TeS7Cl2 (Pnma) by r2SCAN+rVV10 -> 5s-projected electron count per Te site in the occupied bands 1.9, tellurium 5s band centre (filled states only, valence band top at zero) -11.02 eV, 5p-projected electron count per Te site in the occupied bands 3.1, 3p-projected electron count per S site in the occupied bands 4.1, 3p-projected electron count per Cl site in the occupied bands 5.4, chlorine 3p band centre (filled states only, valence band top at zero) -2.24 eV
BiInK₂O (P2₁/m, no. 11) by r2SCAN shifted to the HSE06 gap + spin-orbit coupling -> static refractive index n(0) 3.02, electronic part of the relative permittivity (εel) 9.12, real part of the complex refractive index at 589 nm 2.57, long-wavelength Δn 1.296, Δn(589 nm) 0.837, optical absorption edge at 1 μm⁻¹ (direct transitions only) 0.51 eV
V₃CrO₈ (Cm, no. 8) by r2SCAN+U -> average Bader volume of Cr 7.5 Å3, average Bader volume of V 7.0 Å3, average Bader volume of O 13.2 Å3
cubic perovskite ZrBaO₃ by DD-r2SCANH with spin-orbit coupling -> smallest vertical gap relative to the band gap Eg, both from DD-r2SCANH 0.23 eV
Al₂SrC₂ (P3̄m1, no. 164) by GGA-PBEsol -> electron effective mass m* 0.34 m0
ZrScSi (P6̄2m, no. 189) by r²SCAN -> bulk modulus B 110 GPa
In₅TiMg₄ (P4/mmm, no. 123) by r²SCAN -> ρλ along the worst axis 24.9 ×10⁻¹⁶ Ω m²
Mg₆SeS₅ (C2/m, no. 12), Cr dopant on a Mg site, Wyckoff site 4i, x = 0.26, y = 0, z = 0.75 by r2SCAN with HSE06 band edges -> zero-phonon line for hole capture in charge state 0 1.93 eV, Franck–Condon relaxation energy on hole trapping by the 0 charge state 0.79 eV, average vibrational quantum for hole capture by a center of charge 0 33 meV, lower limit of the Huang-Rhys parameter for hole capture at q = 0 24.0, classical energy barrier for hole capture by multiphonon emission at charge 0 0.42 eV, luminescence band maximum for radiative capture of a hole by the defect with charge 0 1.15 eV
Sn₂Au₃Te₂ (C2/m, no. 12) by r2SCAN+rVV10 -> bulk modulus B 52 GPa
ZnZr₃ (I4/mmm, no. 139) by HSE -> electronic density of states near the Fermi level (within about 0.2 eV) 0.543 states/eV per atom, average Fermi velocity 3.615 10⁵ m/s
SrBaGe₃ (Cmcm, no. 63) by r²SCAN -> C_abs/V of a small sphere in water (400–700 nm) 14 μm²/μm³, C_abs/V of a small sphere in water (700–1350 nm) 8.8 μm²/μm³
C₂₂H₁₈B₂ (P2₁/c, no. 14) by r2SCAN+D4 -> theoretical band gap Eg 2.29 eV
SnCo₃Ti₂ (P3̄m1, no. 164) by r²SCAN -> saturation magnetization 0.42 T, P(EF) 100 %
Cs₃ClBr₂ (P3̄m1, no. 164) by TM -> electron effective mass m* 0.40 m0
Na₂CrTi₃P₆O₂₄ (P1, no. 1) by r2SCAN+U -> 2p-projected electron count per O site in the occupied bands 5.0, oxygen 2p band centre (filled states only, valence band top at zero) -3.10 eV
BaCrAs₂O₈ (C2/m, no. 12), calculated at 300 K by r2SCAN+U -> percentage ratio of third-order to harmonic forces under classical thermal sampling 16, percentage contribution of four-phonon processes to the scattering of heat-carrying phonons 20, percentage of κ_lat carried by phonon coherences 13